HSE06 hybrid DFT predicts that the Te 3d5/2 core level of BiSb3Te6 (space group #166) has an EB measured from E_VBM of 569.36 eV. r2SCAN meta-GGA predicts that magnesium sulfide (space group #160) (at 300 K) has an upper cut-off frequency enclosing 50% of the integrated spectral thermal conductivity κ(ω) of 96 cm-1 and an upper cut-off frequency enclosing 90% of the integrated spectral thermal conductivity κ(ω) of 180 cm-1. HSE06 hybrid DFT predicts that the (110) surface of Mg2ScZn (space group P4mm) (13.3 Å film) has a DOS within ~0.2 eV of EF of 0.485 states/eV per atom. r2SCAN meta-GGA predicts that TiZr3Ba4O12 (space group #107) has a temperature derivative of the valence band maximum energy at room temperature without thermal expansion of 0.21 meV/K, a fixed-lattice zero-point renormalisation of the valence band edge of 267 meV and a VB edge energy shift ΔEv at room temperature excluding lattice expansion of 284 meV. r²SCAN+rVV10 gives PtSn2TaSe8 (space group #156) a cell length a of 3.716 angstrom and a unit-cell edge length c of 24.24 angstrom. r2SCAN meta-GGA predicts that Co2RhTe6 (space group C2/m) has a distance between the nearest cobalt and tellurium atoms of 2.50 angstrom and a distance between the nearest rhodium and tellurium atoms of 2.65 angstrom. r2SCAN meta-GGA predicts that V2ZrB2 (space group #139) has a ΔEf of -0.68 eV/atom. r2SCAN meta-GGA predicts that the (111) surface plane of triiron silicide (space group #225) (terminated by half a plane of Fe over Fe and Fe) has an electron work function of 4.11 eV. r²SCAN+rVV10 gives α-W(110) covered by cubic V3Ge(110) a separation work of 5.70 J/m², a shortest nearest-neighbor distance across the interface of 2.44 angstrom and a contact potential of -1.14 eV. r2SCAN meta-GGA gives neutral phosphorus on the silicon site (P_{Si}) in cadmium silicon phosphide chalcopyrite (40-atom cell) an avg. 1NN radial relaxation around the defect (+ outward, − inward) of 0.026 angstrom and a maximum displacement of a host atom from its unrelaxed position of 0.027 angstrom. r²SCAN+rVV10 gives AgRb2I3 (space group #62) a me* along b of 0.26 m₀, an effective mass of electrons along the crystallographic a axis of 0.38 m₀ and an electron effective mass along c of 0.43 m₀. vdW-DF2 gives a substitutional tellurium impurity at the sulfur site (Te_{S}) (next to 2 Cd and 2 Hg) in ZnHgCd2S4 (space group #115) (1 in 16) (remark: doubtful: it includes the strain energy of another functional's geometry) a ΔE_sub of 0.74 eV. DFT-LDA predicts that Zr3TiO (space group Pm-3m) has a ΔEf of -1.28 eV/atom. r2SCAN meta-GGA predicts that Mg2ZnO3 (space group Cc) has a stiffness matrix element C46 of -27.5 GPa. r2SCAN meta-GGA gives barium calcium tungstate (space group #12) (+1% uniaxial strain along [001]) a longest Ba bond length in the first coordination shell of 3.256 angstrom and a mean strain normal to the load axis of -0.290 %. r2SCAN meta-GGA gives InAgMg14 (space group #123) a K0 of 43 GPa.